Computed values

cubic CaIn2O4 in No. 227 by HSE06 => calculated energy band gap 3.56 eV; vs experiment: CaIn2O4 (Pnma): band gap 3.2 eV (powder, approximate, RuO2-loaded photocatalyst)
cubic Hf4Mn7Ge6 in No. 229 by r²SCAN => enthalpy of formation -0.40 eV/atom
monoclinic SrAu6Zn3 in No. 14 by r²SCAN => electronic density of states at the Fermi level N(EF) 0.28 per eV per atom
FrU(PO4)2 in P-3m1 by r2SCAN+U => volume magnetization μ0M 0.050 T
monoclinic BSiGeP in No. 9 by r2SCAN+SOC (remark: doubtful: it includes the strain energy of another functional's geometry) => mixing enthalpy with respect to I-42d BSi2P and I-42d BGe2P 0.734 meV per atom
Cs2Ag2TiS4 in P42/mcm by r2SCAN+rVV10 => mean onsite force constant of the cesium atoms 30 N/m, mean onsite force constant of the silver atoms 60 N/m, mean onsite force constant of the titanium atoms 290 N/m, mean onsite force constant of the sulfur atoms 119 N/m
Ba2BiInS5 in Cmc21, Bi on Ba's site, site 4a at 0 0.11 0 by r2SCAN+rVV10 with HSE06 band edges => ZPL position for hole capture by a center of charge 0 1.91 eV, dFC (hole capture, initial charge state 0) 0.43 eV, average phonon energy ⟨ħω⟩ for hole trapping at a defect of charge 0 22 meV, lower bound on the Huang–Rhys factor S for hole capture in charge state 0 19.6, classical barrier for nonradiative hole capture in charge state 0 1.27 eV, photoluminescence peak energy for radiative recombination of a valence-band hole with the defect in charge state 0 1.48 eV
orthorhombic Au3AgBi2In2 in No. 25 by r²SCAN (remark: doubtful: it includes the strain energy of another functional's geometry) => energy relative to the Pmmm ordering -51.86 meV per atom
orthorhombic KSrVO4 in No. 19 by r²SCAN => a-axis electron effective mass 11 m_e, electron effective mass me* along the c direction 19 m_e, electron effective mass me* along the b direction 20 m_e
TbMnInBr6 in P-31c by r2SCAN+U+rVV10 => main component Vzz of the EFG tensor at Mn -0.37 ×10²¹ V/m², EFG asymmetry (Mn) 0.00, size of the Mn NMR quadrupolar coupling CQ 2.92 MHz, highest NQR transition frequency for Mn 0.877 MHz, main component Vzz of the EFG tensor at In -0.48 ×10²¹ V/m², EFG asymmetry (In) 0.00
orthorhombic ZnV3O8 in No. 45, for T = 300 K by r2SCAN+U => median mean free path of heat-carrying phonons 20 nm, median group velocity of heat-carrying phonons 3.1 km/s, median lifetime of heat-carrying phonons 6.3 ps
cubic Cs2NaSbBr6 in No. 225 by HSE06 => ρ 3.942 g/cm^3, mean nearest-neighbour (NN) spacing 3.055 Å, length of lattice vector a 11.45 Å, mean distance between the antimony site and the 6 closest atoms 2.789 Å
rock-salt CaS in No. 225, Ca vacancy, optimal growth conditions for forming the defect by r2SCAN with HSE06 band edges => E_f(q = +4, EF = E_VBM) 2.39 eV, E_f(q = +3, EF = E_VBM) 2.29 eV, E_f(q = +2, EF = E_VBM) 2.00 eV, E_f(q = +1, EF = E_VBM) 2.91 eV, E_f(q = 0, EF = E_VBM) 3.50 eV, E_f(q = -1, EF = E_VBM) 3.62 eV
hexagonal Hf2S in No. 194 by HSE12s+SOC => calculated energy band gap 0.00 eV
triclinic K6TcF12 in No. 2 by r²SCAN => local magnetic moment on Tc 1.12 μB
orthorhombic Y3Au in No. 62 by r²SCAN => stiffness coefficient c11 83.6 GPa, stiffness coefficient c12 27.8 GPa, stiffness coefficient c13 39.5 GPa, stiffness coefficient c22 75.9 GPa, stiffness coefficient c23 41.8 GPa, stiffness coefficient c33 92.8 GPa